First-principles data

NiPd2 (Immm), double counting: fixed, bands: pbesol, kelvin: 600 by PBEsol+DMFT at 600 K with a fixed double counting -> DMFT magnetic-ion character of the band-edge states (lesser of the two edge values, 0 if there is no gap or a broad band defines it) 0.00 %, electronic heat capacity coefficient by DMFT 33.3 mJ/(mol K²)
intermetallic YMgAl (#189) by r2SCAN -> phonon entropy Sph(50 K) 6.6 J/(mol K), phonon entropy Sph(100 K) 26.4 J/(mol K), phonon entropy Sph(200 K) 63.9 J/(mol K), phonon entropy Sph(298 K) 90.6 J/(mol K), phonon entropy Sph(600 K) 140.7 J/(mol K), phonon entropy Sph(1000 K) 178.5 J/(mol K)
intermetallic Nb6AlSn (#200) by PBEsol+DMFT -> electronic specific heat coefficient Cel/T 35.416 mJ/(mol K²)
Co2Al9 intermetallic by r2SCAN -> volumetric change from elements to compound -1.75 %, ΔfH -307 kJ/mol, energy relative to competing phases -25 kJ/mol, Young's modulus 203 GPa, incompressibility 116 GPa, shear modulus (μ) 84 GPa
intermetallic VRu2Zn (#123) by r2SCAN -> E_above_hull 4 meV per atom, atomisation energy per atom 4.99 eV per atom, electronic DOS g(EF) 0.68 per eV per atom, unrenormalized Sommerfeld coefficient γ0 6.44 mJ/(mol K²), mass density 9.94 g cm⁻³
intermetallic Ti2TaCu6 (#191), external pressure of 4.5 GPa by PBEsol+DMFT -> electronic specific heat coefficient Cel/T 10.332 mJ/(mol K²)
intermetallic Y2Sc3Cu2 (#12) by r2SCAN -> E_above_hull 53 meV per atom, atomisation energy per atom 4.13 eV per atom, electronic DOS g(EF) 0.69 per eV per atom, unrenormalized Sommerfeld coefficient γ0 11.34 mJ/(mol K²), mass density 4.55 g cm⁻³
L12 TmAl3 by r2SCAN -> phonon entropy Sph(50 K) 6.4 J/(mol K), phonon entropy Sph(100 K) 28.8 J/(mol K), phonon entropy Sph(200 K) 75.6 J/(mol K), phonon entropy Sph(298 K) 110.0 J/(mol K), phonon entropy Sph(600 K) 176.4 J/(mol K), phonon entropy Sph(1000 K) 226.8 J/(mol K)
intermetallic Sc2Ni4Zn5 (#69) by r2SCAN -> E_above_hull 105 meV per atom, atomisation energy per atom 3.38 eV per atom, electronic DOS g(EF) 0.59 per eV per atom, unrenormalized Sommerfeld coefficient γ0 15.4 mJ/(mol K²), mass density 6.71 g cm⁻³
intermetallic La2Pt3Al4Sn (#115) by r2SCAN -> E_above_hull 71 meV per atom, atomisation energy per atom 5.29 eV per atom, electronic DOS g(EF) 0.57 per eV per atom, unrenormalized Sommerfeld coefficient γ0 13.5 mJ/(mol K²), mass density 8.87 g cm⁻³, heat of formation with spin-orbit effects included -1.029 eV per atom
intermetallic Pr2Bi (#139) by r2SCAN+rVV10 -> E_above_hull 0.0 meV per atom, electronic DOS g(EF) 0.80 per eV per atom, unrenormalized Sommerfeld coefficient γ0 5.64 mJ/(mol K²), mass density 8.34 g cm⁻³, total magnetic moment without the 4f contribution 0.79 μB per formula unit, heat of formation with spin-orbit effects included -0.849 eV per atom
intermetallic TiNbCo (#63) by r2SCAN -> E_above_hull 104 meV per atom, atomisation energy per atom 5.45 eV per atom, electronic DOS g(EF) 0.46 per eV per atom, unrenormalized Sommerfeld coefficient γ0 3.24 mJ/(mol K²), mass density 7.26 g cm⁻³
intermetallic Pt7Co (#139), lattice parameters set to Rh7Co values by PBEsol+DMFT -> electronic specific heat coefficient Cel/T 81.76 mJ/(mol K²)
CsRu2As2 (cesium ruthenium arsenide) (#139) by PBEsol+DMFT -> electronic specific heat coefficient Cel/T 9.740 mJ/(mol K²)
Ca7SnMo8O32 (calcium tin molybdenum oxide) (#82), element: Sn by r2SCAN, harmonic -> upper bound over lower bound of the lowest forbidden phonon frequency range (DFT-r2SCAN, 1 if there is none) 1.73, r2SCAN-calculated energy of zero-point motion 68.5 meV per atom, vibrational entropy S_vib at 298 K (r2SCAN) 1013 J/(mol K), Sn phonon band center from r2SCAN 77 1/cm, r²SCAN average force constant of tin 71 N/m, RMS displacement of Sn along one axis at 0 K (r2SCAN) 0.0489 Å
BaMnBiF (barium manganese bismuth fluoride) (#129) by r2SCAN+rVV10 -> phonon entropy Sph(50 K) 25.2 J/(mol K), phonon entropy Sph(100 K) 64.4 J/(mol K), phonon entropy Sph(200 K) 122.0 J/(mol K), phonon entropy Sph(298 K) 159.6 J/(mol K), phonon entropy Sph(600 K) 227.6 J/(mol K), phonon entropy Sph(1000 K) 278.4 J/(mol K)